Fe6Co4NiPt (space group C2/m) / PBEsol+SOC (remark: another spin order may be lower) / magnetic moment 24.13 μB per formula unit
Ta3AuC2 (space group P63/mmc, hexagonal) / GGA-PBEsol / magnetic moment 0.00 μB per formula unit
CsCdBr3 (space group P63/mmc) / HSE06 / magnetic moment 0.00 μB per formula unit
Ba3In2O5Te (space group P4/mmm) / HSE06 / magnetic moment 0.00 μB per formula unit
VNiGe (space group P-62m, hexagonal) / GGA-PBEsol (remark: another spin order may be lower) / magnetic moment 0.64 μB per formula unit
FeNiO2 (space group R-3m, rhombohedral) / GGA-PBE (remark: doubtful; another spin order may be lower) / magnetic moment 4.18 μB per formula unit
FeCoPd2 (space group P4/mmm) / r²SCAN / magnetic moment 5.94 μB per formula unit
CoNiH2 (space group Pmma, orthorhombic) / r²SCAN / magnetic moment 0.00 μB per formula unit
Li3OCl (space group P4/nmm, tetragonal) / optB86b-vdW / magnetic moment 0.00 μB per formula unit
Cd2CoAs2O8 (space group P-1) / HSEsol (remark: another spin order may be lower) / magnetic moment 3.00 μB per formula unit
LaTaCuSi (space group P-1, triclinic) / r²SCAN / magnetic moment 0.00 μB per formula unit
Li4Y3Al3Si4 (space group Immm) / GGA-PBE / magnetic moment 0.00 μB per formula unit